Computed values

| crystal | symmetry | method | remark | result |
|---|---|---|---|---|
| NiPtCo | P-6m2 | WC | doubtful: it includes the strain energy of another functional's geometry | formation energy per atom 0.02 eV/atom |
| Ni6Y3Ge2 | Im-3m | DFT (r2SCAN) | - | EFG V_zz (Y) 4.36 ×10²¹ V/m²; Y-site field-gradient asymmetry parameter 0.00; EFG V_zz (Ni) 2.38 ×10²¹ V/m²; Ni-site field-gradient asymmetry parameter 0.03; modulus of the nickel nuclear quadrupole coupling e²Qq/h 9.33 MHz; highest nuclear quadrupole resonance frequency of nickel 4.66 MHz |
| HgNpSnBr6 | P312 | r2SCAN+rVV10 | - | computed VBM–CBM gap 0.40 eV |
| Ga4Pt2Pd2La3 | Immm | DFT (PBEsol) | - | longitudinal acoustic velocity (polycrystalline average) 3.768 km/s; polycrystalline shear wave velocity 1.655 km/s; θ_D^el 202.7 K |